Calculated properties

α-Li₄ZnP₂O₈ | r2SCAN | E_above_hull: 3 meV/atom | E_coh: 4.95 eV/atom | ρ_calc: 2.91 g/cm³
glassy SiBZrON (19.8 at.% Si, 12.8 at.% B, 4 at.% Zr, 56.4 at.% O and 7 at.% N) | r2SCAN (remark: a learned potential made the glass) | static k value: 5.456
ZnAuCu₂ (I4̄m2) | r2SCAN | shear modulus: 38.1 GPa | E-modulus: 105 GPa | Poisson ratio (ν): 0.38 | ρ_calc: 11.9 g/cm³ | bulk modulus −V(∂P/∂V): 149 GPa | universal anisotropy: 1.7
GaAgSO (I2₁2₁2₁) | HSE06 | ΔH_mix relative to AgGaS₂ (I4̄2d) and AgGaO₂ (I4̄2d): 20.12 meV/atom
Cu₃LiRb₄F₁₂ (I4/mmm) | r2SCAN | E_above_hull: 0.0 meV/atom | E_coh: 3.84 eV/atom | ρ_calc: 4.67 g/cm³
Fe6ZnGe (P-6m2) | r2SCAN | Zn magnetic moment: -0.11 μB | Ge magnetic moment: -0.15 μB
LiPdSn (P4/nmm) | r2SCAN+rVV10 | plasma frequency along the a axis: 6.33 eV | plasma frequency ω_p along b: 6.33 eV | c-axis plasma frequency: 3.29 eV | max. eigenvalue of the ω_p tensor: 6.33 eV
BaCo(SO4)2 (P-1) | r2SCAN+U | rms vibrational amplitude of Ba in the a direction at 298 K: 0.129 Å | rms displacement of Ba along the b axis at 298 K: 0.133 Å | Ba c-axis RMS displacement at 298 K: 0.096 Å | rms vibrational amplitude of Co in the a direction at 298 K: 0.106 Å | rms displacement of Co along the b axis at 298 K: 0.098 Å | Co c-axis RMS displacement at 298 K: 0.093 Å
AlGaAg₂ (R3m) | r2SCAN | ħω_p (intraband, unscreened): 7.89 eV | smallest eigenvalue of the unscreened plasma frequency tensor: 7.28 eV | lowest bulk plasmon energy: 11.35 eV | plasmonic FOM (−Re ε/Im ε) at 633 nm: 0.83 | solar absorptance of an opaque sample: 21 % | T_vis of a 10 nm film: 16 %
MgCu₂SiSe₂S₂ (C2) | r2SCAN | elastic constant C46: 0.8 GPa
sillimanite (Al2SiO5) (Pnma), self-trapped hole | r2SCAN | energy gain upon self-trapping: 1.06 eV | level position above the VBM: 2.68 eV | distortion energy E_dist: 1.62 eV | hopping energy barrier E_hop: 0.54 eV
elpasolite LuLiCs₂Cl₆ | r2SCAN+U, at the ground state's structure | estimated energy of the trivalent cerium 5d state below the bottom of the conduction band: 1.72 eV
InScAg₂Se₄ (I4̄) | r2SCAN+rVV10 | E_above_hull: 99 meV/atom | E_coh: 3.79 eV/atom | ρ_calc: 5.24 g/cm³
InBS3 (C2/c) | r2SCAN+rVV10 | ρ_calc: 4.03 g/cm³ | formation energy with respect to competing phases: 96 meV/atom | E_coh: 4.17 eV/atom
YF₃ (Pm3̄m) | r2SCAN+rVV10 | incompressibility: 79 GPa
GaIrRuTi (F4̄3m), at 600 kelvin | r2SCAN | size of cubic forces relative to harmonic forces in per cent for classical thermal motion: 15 | four-phonon scattering as a percentage of all scattering of heat-carrying phonons: 9 | percentage of lattice thermal conductivity from wave-like tunnelling: 1
Ba4GeSi (R-3m) | r2SCAN | V/N: 42.8 Å3/atom
NaCl-type BaS, Hᵢ | HSE06 | E(1+/1-) - E_VBM: 2.16 eV | E_CBM - E(1+/1-): 0.96 eV
Fe₄MnTi₅ (P4/mmm) | r2SCAN | ħω_p (intraband, unscreened): 3.84 eV | smallest eigenvalue of the unscreened plasma frequency tensor: 3.34 eV | lowest bulk plasmon energy: 10.33 eV | solar absorptance of an opaque sample: 44 % | T_vis of a 10 nm film: 12 % | width of the hyperbolic frequency range: 0.00 eV
indium arsenide/GaAs₁₋ₓSbₓ (x = 0.5625) heterojunction, coherently strained to (110)-oriented InP | HSE06+SOC | CBO (second layer relative to the first layer): 0.579 eV | VBO (first layer relative to the second layer): -0.259 eV | calculated bandgap of the first layer: 0.375 eV | calculated bandgap of the second layer: 0.695 eV
AgGaTe2 (I-42d) | r2SCAN+rVV10 | ρ_calc: 5.96 g/cm³ | formation energy with respect to competing phases: -25 meV/atom | E_coh: 3.10 eV/atom; vs measured: density 6.05 g/cm³ (chalcopyrite, X-ray), cohesive energy 2.81 eV per atom (heat of atomization)
SiO₂/4H-SiC(0001) interface with Ga on the Si site, 1.74×10¹⁴/cm² | r2SCAN (remark: energies inside the insulator are largely the cost of charging the slab; an idealized interface; this method failed its lab check) | E(X_Si, interior of 4H-SiC) − E(X, main interface site): 0.24 eV | ΔE for Si-site substitution in atomic layer 5 of 4H-SiC, referenced to the main interface site: 0.26 eV | substitutional site energy on the silicon sublattice, third atomic layer of 4H-SiC, with the main interface site as zero: 0.00 eV | energy of the impurity substituting for Si in the first atomic layer of 4H-SiC, relative to the main interface site: 0.30 eV | energy at the Si site in bulk SiO₂ relative to the main interface site: 3.62 eV
Nd₃PbSb₄Se₄S₈ (P1) | r2SCAN+rVV10 | V/N: 25.0 Å3/atom
glassy AlO (atomic ratio Al:O = 40:60), H_O | HSE06 (remark: this method missed its lab check; a learned potential made the glass) | σ of the vertical level E − E_V over sites, q = 0 → +1: 0.66 eV | σ of the vertical level E − E_V over sites, q = -1 → 0: 0.28 eV
Bi₃EuO₄Cl₄ (Pmm2) | r2SCAN+rVV10 shifted to the HSE06 gap | calculated absorption onset relative to the band gap: 0.00 eV | E_onset (direct absorption, α = 10/μm): 3.49 eV | linear absorption coefficient (direct transitions, 589 nm): 2.7 per μm | ideal solar cell efficiency η (thickness L = 0.5 μm, direct absorption): 21.6 %
Li6CaI8 (Fm-3m) | r2SCAN+rVV10 shifted to the HSE06 gap | E_onset (direct absorption, α = 10/μm): 5.57 eV | linear absorption coefficient (direct transitions, 589 nm): 0.00 per μm | ideal solar cell efficiency η (thickness L = 0.5 μm, direct absorption): 0.0 %
ZnNiPt2O6 (Cmmm), at 600 K | r2SCAN+U | size of cubic forces relative to harmonic forces in per cent for classical thermal motion: 17 | four-phonon scattering as a percentage of all scattering of heat-carrying phonons: 21 | percentage of lattice thermal conductivity from wave-like tunnelling: 3
AlBiO₃ (Pnma) | r2SCAN shifted to the HSE06 gap | E_onset (direct absorption, α = 1/μm): 3.68 eV | calculated absorption onset relative to the band gap: 0.21 eV | E_onset (direct absorption, α = 10/μm): 4.13 eV | linear absorption coefficient (direct transitions, 589 nm): 0.00 per μm | ideal solar cell efficiency η (thickness L = 0.5 μm, direct absorption): 0.6 %
W₃Dy₂O₁₂ (C2/c) | r2SCAN | frequency of the highest polar LO mode: 975 1/cm
Zn₂Sr₂OSe₂F₂ (I4/mmm), in the Ba₂Zn₂OSe₂F₂ lattice | PBEsol | calculated smallest valence-to-conduction band gap at the same k-point: 2.105 eV
In₃Zn₃Y₂ (Pmmm) | r2SCAN | yttrium 4d occupation number per atom: 2.6 | centre of gravity of the occupied Y 4d states with respect to the Fermi energy: -1.81 eV | zinc 3d occupation number per atom: 10 | centre of gravity of the occupied Zn 3d states with respect to the Fermi energy: -7.15 eV | indium 5s occupation number per atom: 1.2 | centre of gravity of the occupied In 5s states with respect to the Fermi energy: -5.52 eV
Sr-terminated strontium zirconate (101) (orthorhombic perovskite type)/barium(110) interface | r2SCAN+rVV10 with HSE06 band edges | n-type SBH: 0.497 eV